MnNiPdPt (Pmmm) by r2SCAN -> intraband plasma frequency 5.76 eV, root-mean-square Fermi velocity 5.54 ×10⁵ m/s, figure of merit ρ0λ 9.56 ×10⁻¹⁶ Ω m², lowest free-carrier plasma energy 5.72 eV, Drude plasma energy (maximum over directions) 5.79 eV, ρλ product along the best axis 9.19 ×10⁻¹⁶ Ω m²
AlHfMn8Zr2 (P3m1) by r2SCAN -> intraband plasma frequency 1.03 eV, root-mean-square Fermi velocity 1.00 ×10⁵ m/s, figure of merit ρ0λ 53.6 ×10⁻¹⁶ Ω m², lowest free-carrier plasma energy 0.90 eV, Drude plasma energy (maximum over directions) 1.25 eV, ρλ product along the best axis 40.4 ×10⁻¹⁶ Ω m²
Ga8Mg2Pd (P4/mmm) by r2SCAN -> intraband plasma frequency 7.30 eV, root-mean-square Fermi velocity 10.4 ×10⁵ m/s, figure of merit ρ0λ 10.1 ×10⁻¹⁶ Ω m², lowest free-carrier plasma energy 6.54 eV, Drude plasma energy (maximum over directions) 7.65 eV, ρλ product along the best axis 9.40 ×10⁻¹⁶ Ω m²
BiSb5Y8 (I-4) by r2SCAN+rVV10 -> intraband plasma frequency 1.35 eV, root-mean-square Fermi velocity 1.86 ×10⁵ m/s, figure of merit ρ0λ 56.7 ×10⁻¹⁶ Ω m², lowest free-carrier plasma energy 1.33 eV, Drude plasma energy (maximum over directions) 1.40 eV, ρλ product along the best axis 54.4 ×10⁻¹⁶ Ω m²